{"compound": "Na3PdCr2S6", "space_group": "C2/m, no. 12", "method": "r2SCAN", "E_above_hull [meV per atom]": 48, "cohesive energy [eV per atom]": 3.72, "crystallographic density Dx [g/cm3]": 3.62}
{"compound": "K2NiCr2Se6", "space_group": "C2/m", "method": "r2SCAN", "E_above_hull [meV per atom]": 25, "cohesive energy [eV per atom]": 3.47, "crystallographic density Dx [g/cm3]": 4.43}
{"compound": "BaGeS3", "space_group": "C2/m, no. 12", "experiment": "BaGeS3 (orthorhombic): density 3.83 g/cm³ (calculated from X-ray cell)", "method": "r²SCAN+rVV10", "E_above_hull [meV per atom]": 30, "cohesive energy [eV per atom]": 4.42, "crystallographic density Dx [g/cm3]": 3.94}
{"compound": "Ca2AlO3Br", "space_group": "P4/nmm, no. 129", "method": "r²SCAN+rVV10", "E_above_hull [meV per atom]": 0.0, "cohesive energy [eV per atom]": 5.74, "crystallographic density Dx [g/cm3]": 3.84}
{"compound": "Rb2OsCl5F", "space_group": "I4mm", "method": "r²SCAN+rVV10", "E_above_hull [meV per atom]": 7, "cohesive energy [eV per atom]": 3.65, "crystallographic density Dx [g/cm3]": 4.00, "formation enthalpy with spin-orbit coupling [eV per atom]": -1.682}
{"compound": "CsHg2TiI8", "space_group": "P-1, no. 2", "method": "r²SCAN+U+rVV10", "E_above_hull [meV per atom]": 43, "crystallographic density Dx [g/cm3]": 5.21, "formation enthalpy with spin-orbit coupling [eV per atom]": -0.741}
{"compound": "Rb2PuCl6", "space_group": "P63mc", "method": "r²SCAN+rVV10", "E_above_hull [meV per atom]": 0.0, "cohesive energy [eV per atom]": 3.76, "crystallographic density Dx [g/cm3]": 3.91, "formation enthalpy with spin-orbit coupling [eV per atom]": -2.308}
{"compound": "Mn7F16", "space_group": "R-3, no. 148", "method": "r²SCAN+U", "E_above_hull [meV per atom]": 30, "crystallographic density Dx [g/cm3]": 3.64}
{"compound": "Cs2PbCl2F2", "space_group": "I4/mmm, no. 139", "method": "r²SCAN+rVV10", "E_above_hull [meV per atom]": 29, "cohesive energy [eV per atom]": 3.71, "crystallographic density Dx [g/cm3]": 4.77, "formation enthalpy with spin-orbit coupling [eV per atom]": -2.371}
{"compound": "In2VTe4", "space_group": "P-3m1, no. 164", "method": "r²SCAN+rVV10", "E_above_hull [meV per atom]": 0.0, "cohesive energy [eV per atom]": 3.38, "crystallographic density Dx [g/cm3]": 5.69, "formation enthalpy with spin-orbit coupling [eV per atom]": -0.484}
{"compound": "Ni3P2Se8", "space_group": "P-3m1, no. 164", "method": "r²SCAN+rVV10", "E_above_hull [meV per atom]": 121, "cohesive energy [eV per atom]": 3.52, "crystallographic density Dx [g/cm3]": 4.69}
{"compound": "Cu2TiS3", "space_group": "Cc, no. 9", "method": "r2SCAN", "E_above_hull [meV per atom]": 41, "cohesive energy [eV per atom]": 4.44, "crystallographic density Dx [g/cm3]": 4.04}
{"compound": "Cs2As3", "space_group": "Fmmm, no. 69", "method": "r²SCAN+rVV10", "E_above_hull [meV per atom]": 0.0, "cohesive energy [eV per atom]": 2.74, "crystallographic density Dx [g/cm3]": 4.19}
{"compound": "C14H10N2OS", "space_group": "Pc", "method": "r²SCAN+rVV10", "E_above_hull [meV per atom]": 222, "cohesive energy [eV per atom]": 5.28, "crystallographic density Dx [g/cm3]": 1.50}
{"compound": "Rb2Hg2TeO6", "space_group": "C2/m", "method": "r2SCAN", "E_above_hull [meV per atom]": 34, "cohesive energy [eV per atom]": 3.05, "crystallographic density Dx [g/cm3]": 6.85, "formation enthalpy with spin-orbit coupling [eV per atom]": -1.067}
{"compound": "Tl2PaBr4F2", "space_group": "C2/m, no. 12", "method": "r²SCAN+rVV10", "E_above_hull [meV per atom]": 60, "cohesive energy [eV per atom]": 4.15, "crystallographic density Dx [g/cm3]": 6.45, "formation enthalpy with spin-orbit coupling [eV per atom]": -1.965}
{"compound": "Cs3U2NpSe6", "space_group": "C2/m", "method": "r²SCAN+rVV10", "E_above_hull [meV per atom]": 0.0, "cohesive energy [eV per atom]": 4.64, "crystallographic density Dx [g/cm3]": 6.47, "formation enthalpy with spin-orbit coupling [eV per atom]": -1.648}
{"compound": "MnONH", "space_group": "R3m", "method": "r²SCAN+rVV10", "E_above_hull [meV per atom]": 55, "cohesive energy [eV per atom]": 4.44, "crystallographic density Dx [g/cm3]": 4.12}
{"compound": "BaMg(SO4)2", "space_group": "R-3, no. 148", "method": "r2SCAN", "E_above_hull [meV per atom]": 5, "cohesive energy [eV per atom]": 4.98, "crystallographic density Dx [g/cm3]": 3.85}
{"compound": "Na6CoBr8", "space_group": "R-3m", "method": "r²SCAN+U+rVV10", "E_above_hull [meV per atom]": 14, "crystallographic density Dx [g/cm3]": 3.49}
{"compound": "Sc2CI2", "space_group": "P-3m1", "method": "r²SCAN+rVV10", "E_above_hull [meV per atom]": 24, "cohesive energy [eV per atom]": 4.91, "crystallographic density Dx [g/cm3]": 5.11, "formation enthalpy with spin-orbit coupling [eV per atom]": -1.093}
{"compound": "C12H13N3O4S", "space_group": "P-1", "method": "r²SCAN+rVV10", "E_above_hull [meV per atom]": 320, "cohesive energy [eV per atom]": 4.77, "crystallographic density Dx [g/cm3]": 1.57}
{"compound": "CsTlMoBr6", "space_group": "P-31c, no. 163", "method": "r²SCAN+U+rVV10", "E_above_hull [meV per atom]": 88, "crystallographic density Dx [g/cm3]": 4.23, "formation enthalpy with spin-orbit coupling [eV per atom]": -1.028}
{"compound": "Rb2KNaCl4", "space_group": "Imma", "method": "r²SCAN+rVV10", "E_above_hull [meV per atom]": 33, "cohesive energy [eV per atom]": 3.34, "crystallographic density Dx [g/cm3]": 2.57}